DFT results

| Formula | Space group | System | Method | Remark | Static dielectric constant | expt. |
|---|---|---|---|---|---|---|
| RbCdF3 | Pm-3m | - | PBE | - | 15.5 | - |
| tetragonal AcAgTe2 | P-421m | - | r²SCAN+rVV10 | - | 15.0 | - |
| hexagonal WMoSe2Te2 | P-6m2 | biaxially strained by -2.25% in the (0001) plane | r²SCAN+D3(BJ) | doubtful | 15.2 | - |
| rhombohedral Th2GeN2Se2 | R-3m | - | r²SCAN | - | 62.3 | - |
| cubic KLi2Sb | Fm-3m | - | PBEsol | - | 16.8 | - |
| monoclinic Ca2TiO4 | P21/c | - | r²SCAN | - | 57.9 | - |
| tetragonal Ba2HfZrO6 | P4/mmm | - | PBEsol | - | 53.7 | - |
| Sn2(SO4)F2 | C2/c | - | r²SCAN+rVV10 | - | 17.4 | - |
| monoclinic KTlO | C2/m | - | r²SCAN+rVV10 | - | 9.3 | - |
| cubic TiSiO4 | F-43m | I-4 starting geometry | PBEsol | - | 4.9 | Ti0.5Si0.5O2 (alloy): static permittivity = 23 (sol-gel film calcined at 600 C, 0.5 kHz to 13 MHz, approximate) |
| orthorhombic Li2Si6O13 | Aem2 | - | r²SCAN+rVV10 | - | 4.5 | - |
| Sr3As10P4 | P21/c | - | r²SCAN+rVV10 | - | 14.5 | - |